First-principles data

AlCrLi2O4 (C2/m)
functional: r2SCAN+U
cell volume V (16 atoms): 134.1 Å³

zinc-blende indium antimonide
functional: PBE+D3(BJ)+SOC
volume of the unit cell: 280.6 Å³
number of formula units Z: 4

Co2FeMnNi4 (P-4m2)
functional: MACE-MPA-0 (machine-learned potential)
volume of the unit cell (Z = 1): 90.71 Å³

Tl2Ba2Mg11Sb2F34 (P-1)
functional: r2SCAN meta-GGA
volume of the conventional unit cell (51 atoms): 673.7 Å³

CuMoNi (P-6m2)
functional: HSE06 hybrid DFT
cell volume (Z = 1): 36.73 Å³

InSeTa4W4 (I4mm)
functional: DFT (PBEsol)
unit-cell volume: 357.2 Å³
number of formula units Z: 2
volume per atom: 17.86 Å³

ordered In0.625Ga0.125Al0.25As (Amm2)
functional: r2SCAN+rVV10
unit-cell volume: 829.5 Å³
number of atoms in the cell: 32

2H-zinc selenide
functional: DFT (PBE)
unit cell volume: 95.28 Å³
number of atoms in the cell: 4

Nb2CS2 (R-3m)
functional: r2SCAN meta-GGA
unit cell volume (hexagonal axes, 15 atoms): 247.0 Å³

ZrWN2 (P-3m1)
functional: DFT (PBE)
conventional cell volume (Z = 1): 44.68 Å³
volume per atom: 11.17 Å³

Li2AgGa3 (I41/amd)
functional: r2SCAN meta-GGA
unit cell volume: 380.4 Å³
number of formula units Z: 4

GeN4Sn2 (P2_1/m)
functional: DFT (PBE)
unit cell volume (Z = 2): 218.5 Å³

scheelite SrWO4 (I41/a)
functional: rev-vdW-DF2
unit cell volume (24 atoms): 356.9 Å³
volume per atom: 14.87 Å³

KCl (potassium chloride) (Pm-3m)
functional: PBE+D3(BJ)
volume of the conventional unit cell (2 atoms): 53.02 Å³

Cu2KRbSe2 (P-3m1)
functional: r2SCAN meta-GGA
cell volume V: 150.5 Å³
number of formula units Z: 1
volume per atom: 25.09 Å³

orthorhombic zirconium molybdate
functional: r2SCAN meta-GGA
cell volume V (Z = 2): 398.9 Å³

Pb3SSe3Sn (R3m)
functional: DFT (PBEsol)
volume of the unit cell (hexagonal axes, 24 atoms): 652.7 Å³
volume per atom: 27.20 Å³

HgSe2Sn (R3m)
functional: DFT-LDA
unit-cell volume (hexagonal axes, 12 atoms): 336.8 Å³
volume per atom: 28.07 Å³

Pt2Si2U (P4/nmm)
functional: DFT (PBE)
unit cell volume: 175.6 Å³
number of atoms in the cell: 10

As7Ni7RhSSe8 (P1)
functional: r2SCAN meta-GGA
unit cell volume: 406.1 Å³
number of atoms in the cell: 24

AsBi7La8O32 (P2)
functional: r2SCAN meta-GGA
unit-cell volume: 709.0 Å³
number of atoms in the cell: 48
volume per atom: 14.77 Å³

Cs2S4SmY (Pmma)
functional: r2SCAN meta-GGA
cell volume: 476.3 Å³
number of formula units Z: 2

CsSbSn (P6_3mc)
functional: HSEsol
conventional cell volume: 239.6 Å³
number of atoms in the cell: 6
volume per atom: 39.93 Å³

Hf3OZn (Pm-3m)
functional: r2SCAN meta-GGA
volume of the unit cell: 83.15 Å³
number of formula units Z: 1

Cu2Mo2O7 (P-1)
functional: SevenNet-0 (machine-learned potential)
volume of the unit cell: 283.4 Å³
number of formula units Z: 2

C27RuSi26 (F-43m)
functional: r2SCAN meta-GGA
cell volume: 2255 Å³
number of atoms in the cell: 216

Dy5Mg2 (I4/mmm)
functional: DFT (PBEsol)
volume of the unit cell: 387.7 Å³
number of atoms in the cell: 14

GeS (P63mc)
functional: rev-vdW-DF2
volume of the conventional unit cell (Z = 2): 89.28 Å³

Cu2Pd2Sc (C2/m)
functional: r2SCAN meta-GGA
unit cell volume (10 atoms): 145.8 Å³

MoO6Sc2 (P4_2/mnm)
functional: r2SCAN meta-GGA
conventional cell volume (18 atoms): 210.1 Å³

ordered Sn0.25Si0.25Ge0.5C (I2_12_12_1)
functional: GFN1-xTB (tight binding)
cell volume V: 391.9 Å³
number of atoms in the cell: 32

CmP3O9 (C222_1)
functional: r2SCAN meta-GGA
unit cell volume: 695.8 Å³
number of atoms in the cell: 52
volume per atom: 13.38 Å³